- NiCu₆Ga (I4/mmm): r²SCAN V/N 12 Å³/atom
- BaC₈ (P6/mmm): r²SCAN stiffness coefficient c11 658 GPa, stiffness coefficient c12 88.0 GPa, stiffness coefficient c13 17.2 GPa, stiffness coefficient c33 118 GPa, stiffness coefficient c44 11.7 GPa
- AuLi₂ (I4₁/amd): HSE (remark: doubtful: it includes the strain energy of another functional's geometry) ΔE_f -0.4 eV/atom
- HoCu₄Ag(100) slab (F4̄3m), terminated by 2 Cu, with Ho beneath: r²SCAN work function 4.3 eV
- PtSO₄ (C2/c): r²SCAN electron band mass 3.30 mₑ
- RbPuSnI6 (P312): r2SCAN+U ΔE_f -1.2 eV/atom
- Nb₄Pd₄Pt₃ (C2/m): r²SCAN absorption cross section per particle volume (C_abs/V) for a small sphere immersed in water, 400 to 700 nm 11 μm²/μm³, absorption cross section per particle volume (C_abs/V) for a small sphere immersed in water, 700 to 1350 nm 4.0 μm²/μm³
- YCuZrS4 (Imma): r²SCAN mean on-site force constant Φ_ii of Y 155 N/m, mean on-site force constant Φ_ii of Cu 47 N/m, mean on-site force constant Φ_ii of Zr 157 N/m, mean on-site force constant Φ_ii of S 122 N/m